Simulation summary

cubic K2NiF6 (potassium nickel fluoride) in Fm-3m, cubic by G0W0@r2SCAN → minimum direct G0W0 band gap (r2SCAN starting point) 5.78 eV, minimum direct gap minus fundamental gap from G0W0 on top of r2SCAN 0.02 eV